Computed values

crystal	symmetry	case	theory	remark	result
Cs2SO4	Pnma	interstitial Li, in the growth that favours it most	r2SCAN with HSE06 band edges	further charges may be stable	formation energy with Fermi level in mid gap 0.99 eV
Sc6SbSe5	C2/m	-	r2SCAN meta-GGA	-	density of states within about 0.4 eV of the Fermi level 0.573 states/eV per atom
YIn2	P6/mmm	-	r2SCAN meta-GGA	-	resistivity times mean free path along worst axis 19.4 ×10⁻¹⁶ Ω m²
In3HfF7	Cm	holes	HSE06+SOC	-	Seebeck coefficient at 600 K (doping 1e+18 per cm³) 707 μV/K; Seebeck coefficient at 600 K (doping 1e+19 per cm³) 509 μV/K; Seebeck coefficient at 600 K (doping 1e+20 per cm³) 311 μV/K; Seebeck coefficient at 600 K (doping 1e+21 per cm³) 115 μV/K
chalcopyrite ZnGeN2	-	-	r2SCAN meta-GGA	-	elastic constant (C11) 271 GPa; elastic constant (C12) 139 GPa; elastic constant (C13) 150 GPa; elastic constant (C33) 265 GPa; elastic constant (C44) 150 GPa; elastic constant (C66) 141 GPa
CdZn3Te4	P-43m	interstitial H	r2SCAN+rVV10 with HSE06 band edges	-	transition level above valence band (+1/-1) 1.02 eV; transition level below conduction band (+1/-1) 1.02 eV
FeCoP4	P2/m	-	r2SCAN meta-GGA	-	magnetic moment 0.00 μB/atom
Sr2HfAlO6	Fm-3m	neutral aluminum vacancy, 40-atom host supercell, chemical potentials taken from the elemental phases	DFT (PBEsol)	-	formation energy 13.58 eV
LiCuSnO4	C2/m	-	r2SCAN meta-GGA	-	distance to the next valence band of its spin 0.01 eV
Ag4CuAl3	P2/m	neutral aluminum vacancy (next to 8 Ag and 4 Al), supercell size: 32 atoms	HISS	-	density of states within about 0.4 eV of the Fermi level 0.224 states/eV per atom
Y2SiCl2	P-3m1	600 K	r2SCAN+rVV10	-	cubic forces at classical thermal displacements percent of harmonic 28; four phonon percent of heat carrying phonons scattering 13; tunnelling percent of conductivity 3
layered hexagonal MgMoN2	-	-	r2SCAN, Reuss's bound at 300 K	-	Reuss bulk modulus at 300 K by r2SCAN 253.9 GPa
Pd8Al2Sb	C2/m	-	r2SCAN meta-GGA	-	formation energy -0.59 eV/atom
Ca2MnPt3	R-3m	-	r2SCAN meta-GGA	-	mean Bader charge (Ca) 1.37 e; mean Bader charge (Mn) 0.69 e; mean Bader charge (Pt) -1.14 e
Sn2PbSi	P3m1	-	PET-OMat-S (machine-learned potential)	-	lowest optical phonon at the zone centre (negative if imaginary) 22.85 cm⁻¹
Fe2GaAs2	Pm	-	r2SCAN meta-GGA	-	bulk modulus 64 GPa